First-principles data

[r²SCAN] PdPtAgZn(100) slab in P4mm, terminated by AgZn over PdPt: vacuum work function = 4.10 eV
[optB88-vdW] β-MgAgSb in P4/nmm, +2.25% biaxial strain in the (100) plane, other dimensions held: electronic density of states near the Fermi level (within about 0.2 eV) = 0.163 states/eV per atom, energy difference ΔE with respect to the unstrained lattice = 8.720 meV/atom, mean in-plane stress (negative in compression) = 2.632 GPa